Sc4GaN5 (Immm); OFR2; calculated E_gap 0.55 eV
2H-WS2 (P63/mmc), Re on W's site next to a vacancy of W; HSE06; total magnetic moment in charge state 0 1 μ_B; total magnetic moment in charge state -1 0 μ_B; total magnetic moment in charge state -2 1 μ_B
tetragonal ordered Mg0.8Cd0.2S (#119), substitutional chromium impurity at the magnesium site (CrMg), atomic position 4e: 0, 0, 0.4; r²SCAN with HSE06 band edges; spectral width of the emission at T = 300 K (e⁻ capture, initial q = +1) 0.43 eV
monoclinic Sr2ZnAl3 (#8), (001)-oriented surface, top layer Sr, then Zn; r2SCAN; vacuum work function 2.21 eV
cubic HfZrMnFe (#216), neutral zirconium-on-iron antisite defect (ZrFe), 32-atom simulation cell, with respect to the elemental phases; PBEsol; formation energy 1.66 eV
tetragonal La2FeGa2Ge4 (#139); r2SCAN; Ge 4p electron count per atom (filled states) 2.6; mean energy of the filled germanium 4p states measured from the Fermi level -3.41 eV
YH2 (111) [Fm-3m] deposited on SiGe (110) [F-43m]; r²SCAN+rVV10; closest atomic contact across the interface 2.73 Å; interfacial dipole energy -2.21 eV
monoclinic ordered PtS0.5Se1.5 (#11); rVV10; D(E) averaged from about 0.4 eV below to about 0.4 eV above EF 0.262 states/eV per atom